DFT (r2SCAN) predicts that orthorhombic Ba2BiFeS5 (Pnma) has a unit cell volume (Z = 4) of 977.8 Å³.